Calculated properties

Compound; Space group; System; Theory; Site-averaged iridium 4f7/2 XPS binding energy calculated with a core hole [eV]; Range of Ir 4f7/2 core-level binding energies across sites [eV]
LiTiIr2; Fm-3m, cubic; element: Ir; r2SCAN, with a core hole; 59.79; 0.00